## film of K3As(0001) on SnSb2Te4(0001)
r2SCAN+rVV10 with HSE06 band edges results
valence-band offset (K3As minus SnSb2Te4): 0.22 eV
conduction-band offset (K3As minus SnSb2Te4): 0.73 eV

## Ba3Mg8Ag3 (space group Immm, no. 71)
DFT-r2SCAN results
C_abs/V of a small sphere in water (400–700 nm): 32 μm²/μm³
C_abs/V of a small sphere in water (700–1350 nm): 4.2 μm²/μm³

## Tl2O3 (space group R-3c)
DFT-r2SCAN results
solar absorptance αs (opaque): 78 %
fraction of daylight transmitted by a 10-nm-thick film: 70 %
width of the photon-energy range with hyperbolic dispersion: 0.00 eV
average interband ε₂ between 800 and 2500 nm: 2.5

## Sr3CrTa2O9 (space group P-3m1)
r2SCAN+U results
avg. Bader vol. (Sr): 16.0 Å3
avg. Bader vol. (Cr): 7.5 Å3
avg. Bader vol. (Ta): 9.1 Å3
avg. Bader vol. (O): 12.7 Å3